Within HSE06 hybrid DFT, Al4CuScGe2 in #166 is found to have a cell volume (hexagonal axes) of 429.7 Å³ and a number of formula units Z of 3.
Li2KRbSe2 in #99 was studied in MACE-MPA-0 (machine-learned potential), where its unit cell volume (6 atoms) equals 156.0 Å³ and its volume per atom equals 25.99 Å³.
Within MACE-MPA-0 (machine-learned potential), SnCoAu2 in #216 is found to have a cell volume V (Z = 4) of 276.8 Å³.
Within r²SCAN+D3(BJ), ZrTiSe4 in P2/m is found to have a conventional cell volume of 142.0 Å³ and a number of formula units Z of 1.
tin(IV) nitride (Sn3N4) in #220 was studied in MACE-MPA-0 (machine-learned potential), where its volume of the unit cell (28 atoms) equals 433.8 Å³.
rhodium sesquisulfide (Rh2S3) in #167 was studied in r2SCAN meta-GGA, where its cell volume V (hexagonal axes, Z = 6) equals 489.9 Å³.
Al3GaP3As in #38 was studied in BEEF-vdW, where its cell volume V equals 345.2 Å³ and its number of formula units Z equals 2.
Within r2SCAN meta-GGA, TiNb4In in Cmmm is found to have a cell volume (12 atoms) of 218.9 Å³ and a volume per atom of 18.24 Å³.